Within r2SCAN with HSE06 band edges, a cobalt atom occupying a gallium lattice site (CoGa) in CdGa₄P₄S (space group R3m) (position 3a, x/a = 0, y/b = 0, z/c = 0.2) (remark: further charges may be stable) is found to have a structural relaxation energy after a defect of charge -2 captures a hole of 0.21 eV, a mean phonon energy ħω for hole capture at q = -2 of 28 meV and a Huang–Rhys factor (lower bound) for hole capture in the -2 charge state of 7.7.
Within r2SCAN with HSE06 band edges, a vacancy on the gallium sublattice (VGa) in chalcopyrite AgGaS₂ (remark: further charges may be stable) is found to have a structural relaxation energy after a defect of charge -2 captures a hole of 0.14 eV and a 300 K emission peak width (FWHM) for capture of a VBM hole by the -2 charge state of 0.20 eV.